{"formula": "Ca2Bi2O7", "sg": "Imma", "xc": "HSE06 hybrid DFT", "electronic contribution to the dielectric constant": 4.40, "refractive index (RI)": 2.10, "birefringence": 0.062, "normal-incidence reflectivity from ε_∞": 0.125, "electronic polarizability volume [Å³ per formula unit]": 19.7}
{"formula": "Rb2LiFeF6", "sg": "Fm-3m", "xc": "r2SCAN+U and HSE06", "electronic contribution to the dielectric constant": 2.26, "ionic dielectric constant ε_ion": 7.54, "refractive index (RI)": 1.50, "birefringence": 0.000, "normal-incidence reflectivity from ε_∞": 0.040, "electronic polarizability volume [Å³ per formula unit]": 9.74}
{"formula": "MgNi2F6", "sg": "P-31m", "xc": "HSE06 hybrid DFT", "electronic contribution to the dielectric constant": 2.26, "refractive index (RI)": 1.50, "birefringence": 0.047, "normal-incidence reflectivity from ε_∞": 0.041, "electronic polarizability volume [Å³ per formula unit]": 6.91}
{"formula": "Zr2(PO4)2(SO4)", "sg": "Cc", "xc": "HSE06 hybrid DFT", "electronic contribution to the dielectric constant": 2.66, "refractive index (RI)": 1.63, "birefringence": 0.025, "normal-incidence reflectivity from ε_∞": 0.057, "electronic polarizability volume [Å³ per formula unit]": 22.3}
{"formula": "PrZn3P3", "sg": "P63/mmc", "xc": "HSE06 hybrid DFT", "electronic contribution to the dielectric constant": 11.6, "refractive index (RI)": 3.41, "birefringence": 0.083, "normal-incidence reflectivity from ε_∞": 0.299, "electronic polarizability volume [Å³ per formula unit]": 26.3}
{"formula": "AgBO2", "sg": "I-42d", "xc": "r2SCAN meta-GGA", "electronic contribution to the dielectric constant": 4.31, "ionic dielectric constant ε_ion": 7.50, "refractive index (RI)": 2.08, "birefringence": 0.002, "normal-incidence reflectivity from ε_∞": 0.122, "electronic polarizability volume [Å³ per formula unit]": 4.62}
{"formula": "Rb2TiF6", "sg": "P63mc", "xc": "r2SCAN meta-GGA", "electronic contribution to the dielectric constant": 2.20, "ionic dielectric constant ε_ion": 4.38, "refractive index (RI)": 1.48, "birefringence": 0.016, "normal-incidence reflectivity from ε_∞": 0.038, "electronic polarizability volume [Å³ per formula unit]": 10.2}
{"formula": "Cu4Ga3AlSe8", "sg": "P1", "xc": "HSE06 hybrid DFT", "electronic contribution to the dielectric constant": 7.35, "refractive index (RI)": 2.71, "birefringence": 0.006, "normal-incidence reflectivity from ε_∞": 0.213, "electronic polarizability volume [Å³ per formula unit]": 56.5}
{"formula": "Gd2Ni2O5", "sg": "P4/mmm", "xc": "r2SCAN+U and HSE06", "remark": "has imaginary modes", "electronic contribution to the dielectric constant": 5.55, "refractive index (RI)": 2.36, "birefringence": 0.104, "normal-incidence reflectivity from ε_∞": 0.163, "electronic polarizability volume [Å³ per formula unit]": 14.9, "max. polar LO freq. [cm-1]": 736}
{"formula": "RbKS", "sg": "Pnma", "xc": "HSE06 hybrid DFT", "electronic contribution to the dielectric constant": 3.21, "refractive index (RI)": 1.79, "birefringence": 0.007, "normal-incidence reflectivity from ε_∞": 0.080, "electronic polarizability volume [Å³ per formula unit]": 9.60}
{"formula": "NiGeTeO6", "sg": "P-31c", "xc": "r2SCAN+U and HSE06", "electronic contribution to the dielectric constant": 3.84, "ionic dielectric constant ε_ion": 5.70, "refractive index (RI)": 1.96, "birefringence": 0.144, "normal-incidence reflectivity from ε_∞": 0.105, "electronic polarizability volume [Å³ per formula unit]": 11.1}
{"formula": "MnSc2CrO6", "sg": "P21/c", "xc": "HSE06 hybrid DFT", "electronic contribution to the dielectric constant": 4.89, "refractive index (RI)": 2.21, "birefringence": 0.165, "normal-incidence reflectivity from ε_∞": 0.142, "electronic polarizability volume [Å³ per formula unit]": 13.9}